At the r2SCAN level, a (11-20) slab of NiAs-type CuSn (slab: large) shows an adsorption energy E_ads of H at the r2SCAN level of -0.02 eV.